DFT results

[PET-MAD-S 1.6 (machine-learned potential)] Ag3LiK4Se4 [No. 121]: conventional cell volume (24 atoms) = 622.0 Å³
[r²SCAN+rVV10] MoWLa2N6 [No. 25]: volume of the unit cell = 132.5 Å³, number of atoms in the cell = 10
[r²SCAN+U] Mg2FeTa2O8 [C2/c]: unit cell volume = 585.5 Å³, number of formula units Z = 4
[MACE-MPA-0 (machine-learned potential)] TaIrPdNi [I-4m2]: conventional cell volume = 115.5 Å³, number of formula units Z = 2